Computed values

## CuInS2 (R3m)
r2SCAN results
mean linear thermal expansivity at 300 K: 10.84 ppm/K
CTE perpendicular to c at 300 K: 7.608 ppm/K
linear thermal expansion coefficient parallel to the c axis at 300 K: 17.32 ppm/K
mode-averaged Grüneisen parameter at T = 300 K: 1.220
constant-pressure heat capacity (Cp) at 300 K: 93.04 J/(mol K)
S at 298.15 K: 136.20 J/(mol K)

## Ga2Pt2YLa (P-3m1, trigonal)
r2SCAN results
formation energy relative to the convex hull: 25 meV atom⁻¹
cohesive energy E_c: 5.32 eV atom⁻¹
N(E_F): 0.68 per eV per atom
band value of the electronic specific heat coefficient: 9.66 mJ/(mol K²)
calculated density: 9.87 g/cm³
formation energy with SOC: -1.129 eV atom⁻¹

## Ga9ZnY2 (P4/mmm, tetragonal)
r2SCAN results
formation energy relative to the convex hull: 110 meV atom⁻¹
cohesive energy E_c: 3.24 eV atom⁻¹
N(E_F): 0.30 per eV per atom
band value of the electronic specific heat coefficient: 8.5 mJ/(mol K²)
calculated density: 6.51 g/cm³

## CdSrO2 (R-3m, rhombohedral)
PET-OMAD-S (machine-learned potential) results
S at 298.15 K: 110.96 J/(mol K)